ScCoH6 [F-43m] was studied in r²SCAN, harmonic, where its r2SCAN wavenumber of the lowest Γ-point optical phonon (negative when imaginary) equals 232 1/cm, its largest vibrational wavenumber at the Brillouin-zone centre (r2SCAN, LO shift omitted) equals 1973 1/cm, its lowest r2SCAN phonon frequency at zone-boundary points q = G/2 (negative if imaginary) equals 107 1/cm, its wavenumber of the largest imaginary mode at the r²SCAN level (written as negative, 0 if absent) equals 0 1/cm, its highest r2SCAN phonon frequency equals 2006 1/cm and its avg. phonon freq. (DFT, r2SCAN) equals 935 1/cm.